Task: estimate the r²SCAN result for Cr4GeC2S (P-6m2).
Answer: resistivity times mean free path along worst axis 98.0 ×10⁻¹⁶ Ω m²

Q: What does r²SCAN give for Sr2Zn3GaSn4 (P-4m2)?
A: The resistivity times mean free path along worst axis is 185 ×10⁻¹⁶ Ω m².